Computed values

BaCdO2 (space group Pnma)
functional: PBEsol, with the gap widened to HSE06's
electronic part of the relative permittivity after widening the bandgap to that of HSE06: 4.5
static dielectric constant with the band gap corrected to the HSE06 value: 18.8

Ag2SiS3 (space group Cc)
functional: PBEsol, with the gap widened to HSE06's
electronic part of the relative permittivity after widening the bandgap to that of HSE06: 6.0
static dielectric constant with the band gap corrected to the HSE06 value: 9.4

LiBaP (space group P-6m2)
functional: PBEsol, with the gap widened to HSE06's
electronic part of the relative permittivity after widening the bandgap to that of HSE06: 7.5
static dielectric constant with the band gap corrected to the HSE06 value: 26.7